Calculated properties

According to r2SCAN, tetragonal ZrSnO₄ (I4₁/amd, #141) has an atomic volume of 13 Å³/atom. At the r2SCAN shifted to the HSE06 gap level, orthorhombic Cu₂GeSe₂S (Cmc2₁, #36) shows a refractive index na at 589 nm of 3.19, a refractive index along the b axis at 589 nm of 3.04 and a refractive index for 589 nm light polarised parallel to the c-axis of 2.79. At the r2SCAN+rVV10 shifted to the HSE06 gap level, rhombohedral NaAcSe₂ (R3̄m, #166) shows a refractive index at 589 nm (E ⊥ c) of 2.44 and a refractive index for 589 nm light polarised parallel to the c-axis of 2.32. According to r2SCAN+SOC, conduction electrons in tetragonal AgGaSnTe₄ (I4̄, #82) (remark: The undoped crystal's own electrons and holes change the coefficient by 10 μV/K or more up to 10¹⁹ per cm³ at 900 K, and the second set's often at heavier doping and lower temperature too. Those values hang on the gap, and on giving electrons and holes the same relaxation time. r2SCAN usually makes a gap too narrow. HSE06 gives these bands a gap of 0.96 eV) has a peak thermoelectric power factor per relaxation time at room temperature for a thermopower magnitude of 100 μV/K or more of 2.5 ×10¹⁰ W/(m K² s) and a peak thermoelectric power factor per relaxation time at 600 K for a thermopower magnitude of 100 μV/K or more of 17 ×10¹⁰ W/(m K² s). At the r2SCAN level, tetragonal Ba₂Au₃Sn₄Sb (P4̄m2, #115) shows a volume-normalised absorption cross-section of a small spherical particle in water over 400–700 nm of 16 μm²/μm³ and a volume-normalised absorption cross-section of a small spherical particle in water over 700–1350 nm of 4.9 μm²/μm³. At the r2SCAN+rVV10 level, delafossite YCuO₂ (R3̄m, #166) shows a computed energy band gap of 2.9 eV. In the lab, YCuO2 (phase not stated) shows an optical gap of 3.5 eV. According to r2SCAN, orthorhombic Sc₇Rh₂Se₂ (Imm2, #44) has a shear modulus μ of 40.6 GPa, a Young modulus of 106 GPa, a Poisson ratio of 0.30, a density ρ of 5.06 g/cm^3, an incompressibility K of 88.4 GPa and a universal anisotropy index (5G_V/GR + KV/KR − 6) of 0.24. According to r2SCAN, triclinic Ca₄C₃S (P1, #1) has an E_f of -0.7 eV/atom. According to r2SCAN+rVV10, Mo(110) [Im3̄m] deposited on BeTe(110) [F4̄3m] has a minimum distance across the interface d_min of 2.39 Å and an interface dipole of 0.242 eV. At the r2SCAN with HSE06 band edges level, a substitutional Tb impurity at the Cd site in orthorhombic MgCd₂S₃ (Imm2, #44) (at the allowed chemical potentials that minimize its formation energy) shows a ΔEf(q = +1) with the Fermi energy at the VBM of -1.04 eV and a ΔEf(q = 0) with the Fermi energy at the VBM of 1.70 eV. According to HSE06, K3Cu3P2 (R-3m) (at 4 GPa) has a computed lowest direct band-gap energy E_dir of 2.033 eV. At the r2SCAN level, recoil-free γ-ray resonance absorption by neptunium-237 in orthorhombic RbLiNp₂S₄ (Cmcm, #63) shows a Np isomer shift δ (vs. NpAl₂) of 24 mm/s.